First-principles data

According to r2SCAN+rVV10, Fm-3m PrH2(110) on P42/ncm AuI(001) (remark: this method failed a lab check: work of separation) has an interface separation energy of 1.48 J/m^2. According to hybrid DFT (HSE06), silver zinc pyrophosphate (Ag2ZnP2O7) in P42/mnm, tetragonal has a calculated direct band gap of 4.04 eV and a calculated band gap with SOC of 3.94 eV. According to PET-OMAD-S (machine-learned potential), ordered Ti1.5Hf1.5V in Immm, orthorhombic (at 4 GPa) has a mean atomic volume of 16.7 Å³ per atom. At the r2SCAN+U level, TlCrF4 in C2/c, monoclinic shows an E above hull of 0.0 meV per atom, a mass per unit volume of 6.30 g/cm^3 and an energy of formation including the spin-orbit interaction of -2.694 eV/atom. According to r2SCAN+rVV10, NaAgAl2Te4 in I-4, tetragonal has an effective mass of holes in the a–b plane of 1.2 m_e and a c-axis hole mass mh,c of 0.73 m_e. According to hybrid DFT (HSE06), Al on Si's site next to Hf on Si's site in β-Si3N4 in P63/m (remark: some electrons of Al_Si–Hf_Si(-3) may be the host's own; some electrons of Hf_Si(-2) may be the host's own) has a pairing energy (positive = bound) for (Al(Si)–Hf(Si))⁻³ formed from Al(Si)⁻¹ + Hf(Si)⁻² of -0.83 eV. According to r2SCAN+rVV10, C14H13N3O2S in P-1, triclinic has a shortest C–H distance of 1.08 angstrom, a shortest C–O distance of 1.22 angstrom, a shortest C–N distance of 1.30 angstrom, a nearest-neighbour spacing d(N–N) of 1.35 angstrom, a nearest-neighbour spacing d(C–C) of 1.38 angstrom and a shortest C–S distance of 1.72 angstrom. According to DFT (r2SCAN), Sr2Pt3Zn4Sn in P-4m2, tetragonal has a Sr-4d N(EF) per eV per Sr atom of 0.29, a Pt-5d N(EF) per eV per Pt atom of 0.18, a Zn-3d N(EF) per eV per Zn atom of 0.007, a Sn-5s N(EF) per eV per Sn atom of 0.047 and a Sn-5p N(EF) per eV per Sn atom of 0.48. According to hybrid DFT (HSE06), P-4m2 InGaP2(001) [zincblende (100)] on I-42d ZnSnP2(100), fit 2 (remark: not checked against measurements) has a valence band offset of InGaP2 with respect to ZnSnP2 of -0.06 eV and a conduction band offset of InGaP2 with respect to ZnSnP2 of 0.01 eV. According to r2SCAN+rVV10, the (130) surface plane of MnRhBi3 in Cmmm, orthorhombic (outermost layer Bi, subsurface Bi and Rh) has a workfunction of 3.99 eV. According to DFT (r2SCAN), ordered Rb0.5K0.5OsO4 in I-4m2, tetragonal has a calculated direct band gap of 0.26 eV and a calculated band gap with SOC of 0.24 eV. According to DFT (r2SCAN), Sm2Ti2O5S2 in I4/mmm, tetragonal has a S 3p electron count per atom (filled states) of 4.7 and a barycentre of the filled part of the S 3p band referenced to the valence band edge Ev of -1.69 eV. According to DFT (r2SCAN), the (100) surface plane of Zr2Ti3Si4 in P21/c, monoclinic has an adsorption energy E_ads of H at the r2SCAN level of -0.85 eV. According to DFT (PBEsol), Mn2FeSi in P4/mmm, tetragonal has an orbital moment of the most magnetic element of 0.024 Bohr magnetons. According to DFT (r2SCAN), sodium beryllium fluoroborate (NaBe2(BO3)F2) in C2, monoclinic has a shortest B–O distance of 1.36 angstrom, a shortest Be–F distance of 1.52 angstrom and a shortest Na–F distance of 2.23 angstrom. According to r2SCAN+rVV10, C6H4ClN3O4 in P21, monoclinic has an effective electron mass in the a direction of 8.3 m_e and a me*[010] of 12 m_e. According to r2SCAN+rVV10, Cs2TaI2Cl4 in I4/mmm has an E above hull of 11 meV per atom, a cohesion energy of 3.74 eV/atom, a mass per unit volume of 4.53 g/cm^3 and an energy of formation including the spin-orbit interaction of -1.727 eV/atom. At the DFT (r2SCAN) level, Mg3Cu2O5 in Immm, orthorhombic shows a mean atomic volume of 10.0 Å³ per atom. According to DFT (r2SCAN), gamma-triphosphorus pentanitride has a maximum thickness-shear electromechanical coupling coefficient k² of 5.3 %, a maximum e31,f of 0.54 C m⁻² and an energy-harvesting figure of merit FOM_max of 4.1 GPa. According to r2SCAN+rVV10 with HSE06 band edges, hexagonal InGaO3(0001)/GaSe(0001) [P63/mmc] has a valence band offset of InGaO3 with respect to GaSe of -3.66 eV and a conduction band offset of InGaO3 with respect to GaSe of -2.16 eV. At the r2SCAN+rVV10 level, the (103) surface plane of CuInGa4Se8 in P-42m, tetragonal (outermost layer Se, subsurface Se and Ga, from the bulk band edges) shows a surface electron affinity of 4.82 eV. According to r2SCAN+rVV10, B0.5Si0.36Al0.08Ca0.06O1.65 glass (remark: a learned potential made the glass) has a high-frequency dielectric constant of 2.21 and a static dielectric constant ε0 of 4.57. According to r2SCAN+U, CoRuAsO6 in P-31c, trigonal has a shortest As–O distance of 1.84 angstrom, a shortest Ru–O distance of 1.94 angstrom and a shortest Co–O distance of 2.13 angstrom. At the DFT (PBEsol) level, hafnium monosulfide (HfS) in P63/mmc, hexagonal shows a lowest q = 0 optical phonon frequency ν_opt (minus sign if imaginary) of 126.3 cm-1. At the r2SCAN+rVV10 with HSE06 band edges level, the 2D heterostructure PtSeTe/WS2 (remark: this method failed a lab check: barrier for holes) shows a valence band offset of WS2 with respect to PtSeTe of -0.954 eV. At the DFT (r2SCAN) level, LiTaWO6 in R3 shows an E_f of -2.66 eV/atom. At the r2SCAN+rVV10 level, PbCu2(AsO4)(OH)3·2H2O in P21/c shows a valence-band effective DOS at room temperature of 9.9e+20 cm⁻³ and a splitting between the top valence band and the next same-spin band of 0.00 eV. According to rVV10, an ultrathin sheet of ordered Sn0.5Ge0.5Te in Pmc21, orthorhombic (3 layers) has a cleaving energy of 0.54 J/m^2. According to r2SCAN+rVV10, the (110) surface plane of NaZn2GaSe4 in I-42m, tetragonal has a surface energy γ of 0.47 J/m^2. At the DFT (r2SCAN) level, Sc3Rh4Hg in R-3m, rhombohedral shows an E_f of -0.87 eV/atom. At the DFT (r2SCAN) level, K(i) migration in bulk 2H-molybdenum disulphide (charge state +1) (remark: r2SCAN's barrier changed by -0.35 eV from the smaller supercell to the larger, so it may not be converged in the cell's size) shows a migration energy in the (0 0 1) plane of 1.37 eV. At the DFT (r2SCAN) level, In3Sn2 in Immm, orthorhombic shows a product of resistivity and electron mean free path along the least favourable axis of 8.53 ×10⁻¹⁶ Ω m².